DFT results

(110) inverse spinel NiGa2O4 surface in Imma / HSE06, as a correction to r2SCAN+U+rVV10 / E_vac − E_VBM (HSE06) 6.62 eV / surface electron affinity χ calculated with HSE06 3.47 eV
(001) Ag2Ga2TeSe3 surface in C2 / HSE06, as a correction to r2SCAN+rVV10 / E_vac − E_VBM (HSE06) 5.76 eV / surface electron affinity χ calculated with HSE06 4.39 eV